Within r2SCAN, tetragonal Hf1 Ni4 Zn8 (space group I4/mmm) is found to have a bandwidth of hyperbolic dispersion of 0.00 eV and an average interband dielectric loss factor ε″ over the 800–2500 nm band of 44.